Simulation summary

compound  space group  functional  result
LiPdCd₂  No. 225  r²SCAN  volume of the unit cell (16 atoms) 272.6 Å³
MnFeNi₆  No. 123  GGA-PBE  unit cell volume 90.17 Å³; number of atoms in the cell 8
LaMnSbTe  No. 59  r2SCAN+rVV10  unit cell volume (8 atoms) 243.9 Å³
KAsSe₂  No. 9  B3LYP  unit cell volume 1158 Å³; number of atoms in the cell 32
L21 Ru₂TiGe  -  GGA-PBEsol  conventional cell volume 217.3 Å³; number of formula units Z 4; volume per atom 13.58 Å³
Hf₃TiAs₄  No. 156  GGA-PBEsol  unit cell volume (8 atoms) 149.3 Å³
Ge2SSe3  P-1  r2SCAN+rVV10  cell volume 272.2 Å³; number of formula units Z 2; volume per atom 22.68 Å³
Fe₆InGe  No. 123  r²SCAN  cell volume (8 atoms) 104.3 Å³; volume per atom 13.04 Å³
LuScCr₄Si₄  No. 123  GGA-PBEsol  volume of the unit cell 148.5 Å³; number of formula units Z 1
γ-ZrH  No. 131  MACE-MPA-0 (machine-learned potential)  unit cell volume (4 atoms) 52.24 Å³; volume per atom 13.06 Å³
thortveitite-type In2Ge2O7  C2/m  r²SCAN  unit cell volume 285.4 Å³; number of formula units Z 2
Ta₂WTe₆  No. 12  r2SCAN+rVV10  volume of the conventional unit cell (Z = 2) 479.5 Å³; volume per atom 26.64 Å³
Li₃SbS₄  No. 121  PET-MAD-S 1.6 (machine-learned potential)  volume of the conventional unit cell 348.8 Å³; number of atoms in the cell 16; volume per atom 21.80 Å³
RbLi(NO₃)₂  No. 115  r²SCAN  volume of the unit cell 223.6 Å³; number of formula units Z 1
MoCr₆Co  No. 187  MACE-MPA-0 (machine-learned potential)  volume of the unit cell (8 atoms) 97.99 Å³
Sb2Se2Te  Cm  rev-vdW-DF2  unit-cell volume 288.7 Å³; number of formula units Z 2
Ag₂S  No. 63  PET-MAD-S 1.6 (machine-learned potential)  unit cell volume (Z = 4) 243.7 Å³
Mo₃PtGeSi₃  No. 99  HSE  volume of the unit cell (Z = 1) 112.5 Å³
Ca₃Pd₄Bi₂  No. 12  GGA-PBEsol  volume of the unit cell 414.3 Å³; number of atoms in the cell 18; volume per atom 23.02 Å³
NdZnAsO  No. 129  r2SCAN+rVV10  unit cell volume (Z = 2) 145.3 Å³; volume per atom 18.16 Å³
SrGa₂  No. 191  r²SCAN  cell volume V (Z = 1) 76.97 Å³; volume per atom 25.66 Å³
BaCa₂CdBr₈  No. 10  r2SCAN+rVV10  volume of the conventional unit cell 403.1 Å³; number of atoms in the cell 12; volume per atom 33.59 Å³
Nb₄NiPt  No. 10  GGA-PBEsol  cell volume V (6 atoms) 94.92 Å³; volume per atom 15.82 Å³
Sr₄PbS₅  No. 139  r²SCAN  volume of the conventional unit cell 549.3 Å³; number of formula units Z 2
BaAg2  P6/mmm  GGA-PBEsol  volume of the conventional unit cell 84.52 Å³; number of formula units Z 1; volume per atom 28.17 Å³
CsCl-type LiAg  No. 221  MACE-MPA-0 (machine-learned potential)  cell volume (Z = 1) 32.18 Å³
Cs₂TeSe₄  No. 63  r2SCAN+rVV10  unit cell volume 977.8 Å³; number of formula units Z 4
α-SnO  -  DFT-LDA  conventional cell volume 66.52 Å³; number of atoms in the cell 4
Zr₂HfC₃  No. 139  PET-MAD-S 1.6 (machine-learned potential)  unit cell volume (12 atoms) 155.4 Å³
CdZnSeTe  No. 25  r²SCAN  unit-cell volume 114.5 Å³; number of formula units Z 1
RuPd₃Si₂Ge₂  No. 6  r²SCAN  cell volume V (8 atoms) 120.4 Å³
K₂Co₃Se₄  No. 72  r²SCAN  unit cell volume (Z = 4) 880.2 Å³